First-principles data

Q: What does r²SCAN give for a (001)-oriented Al<sub>4</sub>Ga<sub>2</sub>PdY surface in No. 123 (terminated by half a plane of Y, with Ga beneath)?
A: The outward displacement of the outermost Y atoms relative to the slab centre is -0.53 Å.

Task: estimate the r²SCAN result for a (001)-oriented NbInO<sub>4</sub> surface in No. 12 (O-terminated, with O and InO beneath).
Answer: outward displacement of the outermost O atoms relative to the slab centre 0.00 Å

Task: estimate the r²SCAN result for a (110)-oriented Sn<sub>2</sub>Sc<sub>6</sub>O surface in No. 225 (terminated by half a plane of Sc, with Sc<sub>2</sub>Sn<sub>2</sub>O beneath).
Answer: outward displacement of the outermost Sc atoms relative to the slab centre -0.07 Å

Task: estimate the r²SCAN result for a (021)-oriented α-PbO2-type GeO<sub>2</sub> surface in No. 60 (O-terminated, with O and Ge beneath).
Answer: outward displacement of the outermost O atoms relative to the slab centre 0.10 Å

Task: estimate the r²SCAN result for a (111)-oriented Zn<sub>3</sub>Ca<sub>2</sub>Si surface in No. 69 (terminated by 2 Zn, with 2 Ca beneath).
Answer: outward displacement of the outermost Zn atoms relative to the slab centre -0.21 Å

Q: What does r²SCAN give for a (001)-oriented SnIn<sub>6</sub>Mg<sub>5</sub> surface in No. 71 (MgIn<sub>2</sub>-terminated, with Mg beneath)?
A: The outward displacement of the outermost In atoms relative to the slab centre is 0.10 Å and the outward displacement of the outermost Mg atoms relative to the slab centre is -0.09 Å.

Q: What does r2SCAN+rVV10 give for a (010)-oriented PdBa<sub>8</sub>O<sub>2</sub> surface in No. 12 (terminated by 2 Ba, with Ba<sub>4</sub>PdO<sub>2</sub> beneath)?
A: The outward displacement of the outermost Ba atoms relative to the slab centre is 0.04 Å.

Task: estimate the r²SCAN result for a (010)-oriented WMgCa<sub>2</sub>O<sub>6</sub> surface in No. 14 (O-terminated, with O beneath).
Answer: outward displacement of the outermost O atoms relative to the slab centre -0.09 Å

Task: estimate the r²SCAN result for the (10-12) surface of BaCuP in P63/mmc (ending in CuP over 2 Ba).
Answer: outward displacement of the outermost Cu atoms relative to the slab centre -0.37 Å and outward displacement of the outermost P atoms relative to the slab centre -0.22 Å

Task: estimate the r2SCAN+rVV10 result for the (10-11) surface of 1T-SiTe2 in P-3m1 (ending in Te over Si).
Answer: outward displacement of the outermost Te atoms relative to the slab centre 0.86 Å

Task: estimate the r²SCAN result for a (100)-oriented AgPdS<sub>2</sub>O<sub>8</sub> surface in No. 12 (O-terminated, with O and S beneath).
Answer: outward displacement of the outermost O atoms relative to the slab centre -0.04 Å

Task: estimate the r2SCAN+rVV10 result for a (111)-oriented antifluorite Na<sub>2</sub>Te surface (Na-terminated, with Te beneath).
Answer: outward displacement of the outermost Na atoms relative to the slab centre -0.13 Å

Task: estimate the r²SCAN result for a (110)-oriented RhMnGe surface in No. 46 (terminated by half a plane of Rh, with Mn beneath).
Answer: outward displacement of the outermost Rh atoms relative to the slab centre -0.44 Å

Task: estimate the r2SCAN+rVV10 result for a (0001)-oriented Ba<sub>5</sub>Sb<sub>3</sub> surface in No. 193 (terminated by half a plane of Ba, with Ba<sub>3</sub>Sb<sub>3</sub> beneath).
Answer: outward displacement of the outermost Ba atoms relative to the slab centre -0.10 Å

Q: What does r²SCAN give for the (221) surface of BiMg2O2(PO4) in Cmcm (ending in O over O)?
A: The outward displacement of the outermost O atoms relative to the slab centre is -0.45 Å.

Q: What does r²SCAN give for the (211) surface of Ni2B in I4/mcm (ending in B over Ni)?
A: The outward displacement of the outermost B atoms relative to the slab centre is -0.21 Å.

Task: estimate the r2SCAN+rVV10 result for a (110)-oriented B1 SrTe surface (terminated by half a plane of SrTe, with SrTe beneath).
Answer: outward displacement of the outermost Sr atoms relative to the slab centre -0.25 Å and outward displacement of the outermost Te atoms relative to the slab centre 0.01 Å

Q: What does r²SCAN give for a (011)-oriented W<sub>2</sub>CuYbO<sub>8</sub> surface in No. 13 (terminated by O (out of CuO), with half a plane of O, Cu (out of CuO) and W beneath)?
A: The outward displacement of the outermost O atoms relative to the slab centre is 0.00 Å.

Q: What does r²SCAN give for a (101)-oriented Al<sub>9</sub>Pd<sub>2</sub>Sr surface in No. 141 (terminated by half a plane of Pd, with 2 Al beneath)?
A: The outward displacement of the outermost Pd atoms relative to the slab centre is -0.32 Å.

Task: estimate the r²SCAN result for a (201)-oriented InCu<sub>2</sub>Y<sub>2</sub> surface in No. 127 (Cu-terminated, with Y beneath).
Answer: outward displacement of the outermost Cu atoms relative to the slab centre -0.23 Å

Task: estimate the r2SCAN+rVV10 result for a (11-20)-oriented Te<sub>2</sub>Se surface in No. 160 (terminated by half a plane of Te<sub>2</sub>Se, with Te<sub>2</sub>Se beneath).
Answer: outward displacement of the outermost Se atoms relative to the slab centre -0.13 Å

Q: What does r²SCAN give for a (201)-oriented YB<sub>2</sub>C surface in No. 55 (B-terminated, with B and Y beneath)?
A: The outward displacement of the outermost B atoms relative to the slab centre is -0.55 Å.

Task: estimate the r²SCAN result for the (301) surface of Pd8Ge in I4/mmm (ending in Pd8Ge over Pd8Ge).
Answer: outward displacement of the outermost Pd atoms relative to the slab centre 0.00 Å and outward displacement of the outermost Ge atoms relative to the slab centre -0.20 Å

Q: What does r²SCAN give for a (100)-oriented BeAu surface in No. 198 (BeAu-terminated, with BeAu beneath)?
A: The outward displacement of the outermost Au atoms relative to the slab centre is -0.14 Å and the outward displacement of the outermost Be atoms relative to the slab centre is -0.30 Å.